First-principles data

wurtzite MgSe, temperature: 300, grain: 20, mass of: Mg, mass: 65.4 | Boltzmann equation in r2SCAN, with Mg's mass set to 65.4 | average lattice thermal conductivity at 300 K for a grain size of 20 nm (BTE, r2SCAN, atomic mass of one element modified) 4.37 W m⁻¹ K⁻¹